DFT results

OFR2 gives Ag7Ge (space group Fm-3m) a cell volume of 538.6 Å³, a number of formula units Z of 4 and a volume per atom of 16.83 Å³.